Computed values

NbBi (I41md) by DFT-PBE → unit-cell volume (Z = 4) 185.5 Å³
MgCd4ZnO6 (Cm) by MACE-MPA-0 (machine-learned potential) → cell volume V 297.2 Å³, number of atoms in the cell 24
orthorhombic Gd₃NTe₃ (Cmce, no. 64) by r2SCAN+rVV10 → unit cell volume 1539 Å³, number of atoms in the cell 56
orthorhombic intermetallic Mn₂HgSn (Pmmm, no. 47) by DFT-PBE (remark: not the ground state) → volume of the unit cell (4 atoms) 72.53 Å³
cubic thulium iron germanide (Tm₄Fe₇Ge₆) (Im3̄m, no. 229) by DFT-PBE → unit cell volume (34 atoms) 539.9 Å³
monoclinic Si₂GeO₆ (C2, no. 5) by DFT-PBEsol → volume of the unit cell (Z = 2) 235.5 Å³, volume per atom 13.08 Å³
GeI2 (P63mc) by rVV10 → volume of the conventional unit cell (6 atoms) 219.3 Å³
trigonal scandium yttrium aluminum oxide (ScYAl₂O₆) (P3̄m1, no. 164) by optB88-vdW → unit cell volume (10 atoms) 113.2 Å³, volume per atom 11.32 Å³